PBEsol+DMFT run on Co₂CrSe₄ (P-42m, #111) finished: γ_el = 63.854 mJ/(mol K²)
harmonic phonons (r2SCAN+rVV10, with PBEsol+U's Born charges) run on CrO(PO4) (P4/n) finished: edge wavenumber ratio ν_high/ν_low for the first gap in the r2SCAN lattice vibration spectrum (1 in the absence of a gap) = 1.04, DFT-r2SCAN zero point energy = 95.9 meV/atom, r²SCAN-calculated S_vib at 298 K = 100.8 J/(mol K), harmonic heat capacity at 298 K by r2SCAN = 110.6 J/(mol K)